Calculated properties

compound & method & remark & result \\
\hline
ZrSi (010) (Cmcm)/BaB2Se6 (001) (Cmce) interface & r2SCAN+rVV10 & this method failed a lab check: work of separation & work of separation per unit area 0.88 J m-2 \\
P42/mnm CoGa3(111) on Immm CsS(010) & r2SCAN+rVV10 & this method failed a lab check: work of separation & work of separation per unit area 0.66 J m-2 \\
GeSb2Te4 (0001) (R-3m)/PbS (111) (Fm-3m) interface & r2SCAN+rVV10 & - & work of separation per unit area 0.32 J m-2; shortest nearest-neighbor distance across the interface 3.50 Å \\
Si (111) (Fd-3m)/Ba3As2O8 (0001) (R-3m) interface & r2SCAN+rVV10 & - & work of separation per unit area 0.444 J m-2; shortest nearest-neighbor distance across the interface 3.07 Å; dipole-induced potential shift at the interface 1.06 eV \\